Crystal  Symmetry  Functional  max. phonon frequency [cm-1]  Centroid of the phonon DOS [cm-1]  θD (from mean phonon frequency) [K]  Widest phononic band gap [cm-1]  Energy of zero-point lattice vibrations [meV atom⁻¹]  cv at 298 K [J/(g K)]
K3Ba2US6  C2/m  r2SCAN+rVV10  309  154  295  8  28.6  0.345